Simulation summary

compound	symmetry	system	theory	remark	result
Pt₈Si	#139	-	DFT-r2SCAN	-	reflectance (450 nm) 61 %; reflectance (550 nm) 65 %; reflectance (633 nm) 66 %; reflectance (650 nm) 67 %
BaCuMnS3	Cmcm	-	DFT-r2SCAN	-	plasma frequency 1.60 eV; rms Fermi velocity 2.10 ×10⁵ m/s; resistivity times mean free path 43.3 ×10⁻¹⁶ Ω m²; lowest plasma frequency 1.20 eV; highest plasma frequency 1.79 eV; resistivity times mean free path along best axis 34.6 ×10⁻¹⁶ Ω m²
AgGaGeO4	I-4	(112) surface, ending in half a plane of O over AgGaGe and, on the other side, ending in half a plane of O over 2 O and AgGaGe	DFT-r2SCAN	-	mean surface energy 1.00 J/m²; filled surface states above valence top 0.40 eV; mean tensile surface stress averaged over directions -0.2 N/m
ReInBa₂O₆	#225	-	DFT-r2SCAN	-	elastic constant (C11) 228 GPa; elastic constant (C12) 127 GPa; elastic constant (C44) 69.4 GPa
Cu₂SrTe₂	#139	+1.2% uniaxial strain along [100]	rev-vdW-DF2	-	lowest optical phonon at the zone centre (negative if imaginary) -64.14 cm⁻¹
α-Be₃N₂	-	-	DFT-r2SCAN	-	mean electron mass 0.38 electron masses
P	#164	-	r2SCAN+rVV10	-	nearest neighbours (P–P) 2.25 Å
Pb4Sn3WO13	R3m	-	DFT-r2SCAN	-	energy above hull 0.0 meV/atom; cohesive energy 4.91 eV/atom; density 8.74 g/cm³; formation energy with spin-orbit coupling -1.706 eV/atom
SnPO₄	#14	-	DFT-r2SCAN	-	elastic constant (C11) 96.4 GPa; elastic constant (C12) 14.5 GPa; elastic constant (C13) 36.4 GPa; elastic constant (C22) 87.3 GPa; elastic constant (C23) 56.4 GPa; elastic constant (C33) 145 GPa
W₂SnO₈	#13	p-type transport	HSE06 + SOC	The holes are so heavy that they may hop rather than move in bands, which the calculation assumes	highest power factor over relaxation time (300 K) 15 ×10¹⁰ W/(m K² s); highest power factor over relaxation time (600 K) 19 ×10¹⁰ W/(m K² s); highest power factor over relaxation time (900 K) 20 ×10¹⁰ W/(m K² s)
Ir₂Ti₂Y(105)	#139	-	DFT-r2SCAN	-	surface energy 1.87 J/m²
ZrHf₂Sc	#44	-	DFT-r2SCAN	-	bulk modulus 93 GPa
NaCsB₂Cl₈	#147	-	DFT-HSE06	-	calculated least direct gap 7.48 eV; calculated band gap with spin-orbit coupling 7.44 eV
Rh₃Ca₂Ge	#166	-	DFT-r2SCAN	-	highest NQR line (Ge) 6.66 MHz
In₃S₄	#227	-	DFT-r2SCAN	-	superconducting temperature at other mu star (0.10) 14 K; superconducting temperature at other mu star (0.16) 11 K
GaIn₄Mg₃Ba₂	#115	-	DFT-r2SCAN	-	mean Bader charge (Ba) 1.19 e; mean Bader charge (Mg) 1.28 e; mean Bader charge (In) -1.42 e; mean Bader charge (Ga) -0.53 e
MoGaScO₆	#102	-	DFT-r2SCAN	signs depend on the cell's orientation	Pockels coefficient (r33) 8.98 pm/V; Pockels coefficient (r13) 1.78 pm/V; Pockels coefficient (r51) -0.01 pm/V
FeSc₄Sb	#15	-	DFT-r2SCAN	-	mean Bader basin volume (Sc) 15.5 Å³; mean Bader basin volume (Fe) 27.9 Å³; mean Bader basin volume (Sb) 41.7 Å³
stannite-type ZnCu₂GeS₄	-	In_{Ge}, 1 in 5	DFT-r2SCAN	-	lattice constant a 5.301 Å; lattice constant c 10.69 Å; mean distance from the doped site to its 4 nearest neighbours 2.456 Å; change in volume per atom 1.419 %
CuHfSc(100)	#129	7.8 Å film	rev-vdW-DF2	doubtful: it includes the strain energy of another functional's geometry	surface energy 1.88 J/m²
P4/mbm Mo3B2(201) on F-43m BAs(110)	-	-	r2SCAN+rVV10	-	shortest distance across 1.82 Å; interface dipole 0.147 eV
ZnGaF6	R-3	-	DFT-r2SCAN	-	calculated least direct gap 0.24 eV
La2IrAuC	P4/mmm	-	DFT-r2SCAN	-	mean Bader charge (La) 1.63 e; mean Bader charge (Ir) -0.67 e; mean Bader charge (Au) -1.28 e; mean Bader charge (C) -1.31 e
ZnCa₂O₃	#36	Oᵢ	r2SCAN with HSE06 band edges	-	transition level above valence band (+1/0) 0.76 eV; transition level below conduction band (+1/0) 3.31 eV; transition level above valence band (0/-1) 1.61 eV; transition level below conduction band (0/-1) 2.46 eV; transition level above valence band (-1/-2) 2.37 eV; transition level below conduction band (-1/-2) 1.70 eV